DFT results

Task: estimate the DFT (LDA) result for GaAlBP3 [Cm].
Answer: volume of the conventional unit cell 201.8 Å³ and number of formula units Z 2

Q: What does DFT-PBE give for CoGe (cobalt monogermanide) [#221]?
A: The volume of the conventional unit cell is 25.52 Å³ and the number of formula units Z is 1.

Q: What does SevenNet-0+D3(BJ) (machine-learned potential) give for AlB2N3 [#187]?
A: The volume of the conventional unit cell (12 atoms) is 119.9 Å³ and the volume per atom is 9.993 Å³.

Task: estimate the r²SCAN+U result for CoGeF8 [#215].
Answer: volume of the conventional unit cell (10 atoms) 157.0 Å³

Q: What does r²SCAN+U give for YbVO3 [#2]?
A: The volume of the conventional unit cell (Z = 4) is 219.0 Å³.

Task: estimate the DFT-r2SCAN result for CsNaCaH4 [I4mm] (remark: doubtful: it relaxed to a cell whose proportions differ from the given one's by over 8%).
Answer: volume of the conventional unit cell 302.4 Å³ and number of atoms in the cell 14

Task: estimate the SCAN+rVV10 result for YGaO3 [R-3c].
Answer: volume of the conventional unit cell (hexagonal axes) 327.0 Å³, number of atoms in the cell 30 and volume per atom 10.90 Å³

Q: What does DFT-PBEsol give for CaLi2 [#139] (remark: doubtful)?
A: The volume of the conventional unit cell (6 atoms) is 163.6 Å³ and the volume per atom is 27.27 Å³.

Task: estimate the PET-OMat-S (machine-learned potential) result for GaB4As3PSb [#1].
Answer: volume of the conventional unit cell 159.6 Å³ and number of formula units Z 1

Q: What does SCAN give for BaLaSn2SiP3S12 [#1]?
A: The volume of the conventional unit cell (Z = 1) is 486.0 Å³ and the volume per atom is 24.30 Å³.

Q: What does DFT-r2SCAN give for perovskite CuSeO3 [Pnma]?
A: The volume of the conventional unit cell is 235.4 Å³, the number of atoms in the cell is 20 and the volume per atom is 11.77 Å³.

Q: What does DFT-PBEsol give for Rb2KInBr4 [P2/m]?
A: The volume of the conventional unit cell is 299.0 Å³ and the number of atoms in the cell is 8.

Task: estimate the PET-OMat-S (machine-learned potential) result for BaB2C6 [#38].
Answer: volume of the conventional unit cell (Z = 2) 247.0 Å³

Task: estimate the DFT-r2SCAN result for GeSi2O6 [#24].
Answer: volume of the conventional unit cell (36 atoms) 543.6 Å³

Task: estimate the DFT-PBEsol result for K3ScF6 [#12].
Answer: volume of the conventional unit cell (20 atoms) 345.3 Å³

Q: What does DFT-r2SCAN give for SrC4O4 (strontium squarate) [#141]?
A: The volume of the conventional unit cell is 544.2 Å³, the number of atoms in the cell is 36 and the volume per atom is 15.12 Å³.

Task: estimate the DFT-r2SCAN result for KAu(IO3)4 [#1].
Answer: volume of the conventional unit cell (Z = 1) 298.8 Å³

Task: estimate the DFT-PBEsol result for AlBSbP [#24].
Answer: volume of the conventional unit cell (Z = 4) 303.8 Å³ and volume per atom 18.99 Å³

Q: What does DFT-r2SCAN give for LiBO2 (lithium metaborate) [#115]?
A: The volume of the conventional unit cell (Z = 1) is 28.12 Å³.

Task: estimate the AM05 result for KCoF3 (potassium trifluorocobaltate(II)) [#123].
Answer: volume of the conventional unit cell (Z = 1) 66.84 Å³

Q: What does DFT-r2SCAN give for TaMnIrTl [#216]?
A: The volume of the conventional unit cell is 253.6 Å³ and the number of atoms in the cell is 16.

Task: estimate the DFT-r2SCAN result for Cu8ZnBe3O16 [P-4m2].
Answer: volume of the conventional unit cell (28 atoms) 253.4 Å³ and volume per atom 9.050 Å³

Task: estimate the PET-MAD-S 1.6 (machine-learned potential) result for Sc8Ag3AuHg2Al2 [#8].
Answer: volume of the conventional unit cell 647.9 Å³, number of atoms in the cell 32 and volume per atom 20.25 Å³

Task: estimate the MACE-MPA-0 (machine-learned potential) result for HfGe2Si3N8 [#6].
Answer: volume of the conventional unit cell 170.3 Å³ and number of atoms in the cell 14

Task: estimate the DFT-r2SCAN result for Y3Sc2Ge3 [#193].
Answer: volume of the conventional unit cell (16 atoms) 367.7 Å³

Task: estimate the DFT-r2SCAN result for Ba3Be3AsP2H3 [#146].
Answer: volume of the conventional unit cell (hexagonal axes, Z = 3) 640.0 Å³

Q: What does DFT-r2SCAN give for RaNiIO6 [#149]?
A: The volume of the conventional unit cell is 136.6 Å³, the number of formula units Z is 1 and the volume per atom is 15.18 Å³.

Q: What does DFT-r2SCAN give for titanium(IV) oxide-OI [#61]?
A: The volume of the conventional unit cell (24 atoms) is 230.2 Å³ and the volume per atom is 9.590 Å³.

Q: What does r²SCAN+rVV10 give for Li7NbO6 [#1]?
A: The volume of the conventional unit cell is 124.0 Å³ and the number of atoms in the cell is 14.

Task: estimate the WC result for Rb2PdHg2Cl8 [C2/m] (remark: doubtful: it relaxed to a cell whose proportions differ from the given one's by over 8%).
Answer: volume of the conventional unit cell (Z = 2) 654.5 Å³

Task: estimate the DFT-PBEsol result for GaAl2BAs4 [#8].
Answer: volume of the conventional unit cell 326.0 Å³ and number of atoms in the cell 16

Q: What does DFT (LDA) give for Al3GaAs4 [P-43m]?
A: The volume of the conventional unit cell (8 atoms) is 179.0 Å³.